DFT results

[SCAN] InBNP [No. 156]: conventional cell volume = 55.12 Å³, number of atoms in the cell = 4, volume per atom = 13.78 Å³
[DFT (r2SCAN)] CoAl5Te3O18 [No. 102]: cell volume V = 518.9 Å³, number of atoms in the cell = 54
[DFT (r2SCAN)] La4CoTe2 [No. 139]: unit cell volume = 431.0 Å³, number of atoms in the cell = 14, volume per atom = 30.79 Å³
[DFT (PBEsol)] TiTaSi [No. 129]: volume of the unit cell = 97.26 Å³, number of atoms in the cell = 6, volume per atom = 16.21 Å³